DFT results

Task: estimate the DFT (r2SCAN) result for SrNi3O6 (Cmcm).
Answer: ρ 4.91 g/cm3, energy relative to competing phases 7 meV atom⁻¹ and cohesive energy per atom 4.79 eV atom⁻¹

Q: What does DFT (r2SCAN) give for MgIr3Pt2Zn4 (P4/mmm)?
A: The ρ is 14.86 g/cm3, the cohesive energy per atom is 4.45 eV atom⁻¹ and the DOS at the Fermi level is 0.36 per eV per atom.